InZrTe (P4/nmm) by DFT-r2SCAN → ρλ figure of merit along the worst transport axis 37.6 ×10⁻¹⁶ Ω m²
La3Pt5Zn6 (Pmmn) by DFT-r2SCAN → ρλ figure of merit along the worst transport axis 41.7 ×10⁻¹⁶ Ω m²
AlAu3Ag (#14) by DFT-r2SCAN → ρλ figure of merit along the worst transport axis 18.4 ×10⁻¹⁶ Ω m²
La3SrBa4Te8 (#166) by r2SCAN+rVV10 → ρλ figure of merit along the worst transport axis 30.8 ×10⁻¹⁶ Ω m²